Calculated properties

r2SCAN meta-GGA gives Mg10Si3O14(OH)4 [Pnnm] a shear modulus of elasticity of 99.5 GPa, a Young modulus of 245 GPa, a lateral contraction ratio ν of 0.23, a crystallographic density D_x of 3.31 g cm⁻³, a B of 152 GPa and an elastic anisotropy (universal index) of 0.04. Measurements on it find a shear modulus of 96.99 GPa (superhydrous B, Hill average of single-crystal elastic constants), a Poisson's ratio of 0.24 (superhydrous B, Hill average of single-crystal elastic constants), a density of 3.327 g/cm³ (superhydrous B, from X-ray cell) and a bulk modulus of 153.83 GPa (superhydrous B, Hill average of single-crystal elastic constants).

r2SCAN meta-GGA gives LiNaSO4 [I-4] an electron effective mass of 0.59 m0.

r2SCAN + spin-orbit coupling predicts that Rb3AgHg2Cl8 [P-3m1] has a valence-band spin splitting of 0.00 meV, a k-linear spin-splitting coefficient of the valence band of 0.00 eV Å, an energy separation of the spin-split conduction bands of 0.00 meV and a conduction-band spin-splitting coefficient α of 0.00 eV Å.

r2SCAN meta-GGA predicts that a random alloy of Sc0.233Sr0.767Ge [Cmcm] has an E_form of -0.7 eV/atom.